First-principles data

At the r2SCAN+U+rVV10 level, Ni2CuBiO6 (Pnnm) shows an E_f of -0.92 eV atom⁻¹. According to r2SCAN+rVV10, NbTaAg6Te8 (P-4m2) has an E_f of -0.23 eV atom⁻¹. According to r2SCAN, WMg2CuO6 (P21/c) has an E_f of -2.25 eV atom⁻¹. At the r2SCAN+rVV10 level, In3BiS6 (P21/m) shows an E_f of -0.67 eV atom⁻¹. According to r2SCAN, InAu4PdSr (I-4m2) has an E_f of -0.55 eV atom⁻¹. Measurements on Li3N (P6/mmm) find a formation enthalpy of -164.56 kJ/mol (298 K). According to vdW-DF3-opt2, Li3N (P6/mmm) has an E_f of -0.49 eV atom⁻¹. At the r2SCAN level, MgBa2TeO6 (R-3m) shows an E_f of -2.50 eV atom⁻¹. At the rev-vdW-DF2 level, Cs2P2S6 (Immm) shows an E_f of -0.74 eV atom⁻¹. According to HSE06, Ni2ZrAs2 (P-3m1) has an E_f of -0.74 eV atom⁻¹. According to r2SCAN+rVV10, Sr3AgGa (Cmcm) has an E_f of -0.26 eV atom⁻¹. At the RPA@PBEsol level, Co7Ti (Fm-3m) (remark: doubtful: it includes the strain energy of another functional's geometry) shows an E_f of -0.09 eV atom⁻¹. According to r2SCAN, Ag3La (Cmcm) has an E_f of -0.26 eV atom⁻¹. At the r2SCAN level, Ag3NiY4 (P4/mmm) shows an E_f of -0.31 eV atom⁻¹. According to r2SCAN, Pd6TaSc (Cmmm) has an E_f of -0.69 eV atom⁻¹. According to MACE-MPA-0 (machine-learned potential), RbNaSe (P4/nmm) has an E_f of -1.10 eV atom⁻¹. According to r2SCAN+SOC, WNb2Zr3N6 (P3m1) has an E_f of -1.33 eV atom⁻¹.